DFT results

β-Mo$_2$N(001) deposited on triclinic Nb$_2$Se$_9$(001) was studied in r2SCAN+rVV10, where its shortest interatomic distance across the interface equals 2.11 Å and its interfacial dipole energy equals -1.25 eV. Within r2SCAN+rVV10, Fm-3m Co2MnAl(110) on I-42d ZnSnP2(110) is found to have a shortest interatomic distance across the interface of 2.13 Å and an interfacial dipole energy of 0.21 eV. cubic InAs(100) deposited on chalcopyrite CuAlTe$_2$(001), fit 2 was studied in r2SCAN+rVV10, where its shortest interatomic distance across the interface equals 2.36 Å. Within r2SCAN+rVV10, Immm Ti3B4(001) on R3m InSe(0001) is found to have a shortest interatomic distance across the interface of 2.22 Å and an interfacial dipole energy of -1.21 eV. Within r2SCAN+rVV10, a film of RbLaS2 (10-14) on B4C (010) is found to have a shortest interatomic distance across the interface of 1.88 Å and an interfacial dipole energy of -1.48 eV. Within r2SCAN+rVV10, orthorhombic Ta$_5$B$_6$(010) deposited on tetragonal YB$_4$(001) is found to have a shortest interatomic distance across the interface of 1.82 Å. P-4m2 AlGaAs2(001) [zincblende (100)] on I-42d MgGeP2(001) was studied in r2SCAN+rVV10, where its shortest interatomic distance across the interface equals 2.34 Å. Within r2SCAN+rVV10, CsCl-type NdCd(110) deposited on trigonal Si$_3$N$_4$(10$\bar{1}$0) is found to have a shortest interatomic distance across the interface of 2.24 Å and an interfacial dipole energy of -1.04 eV.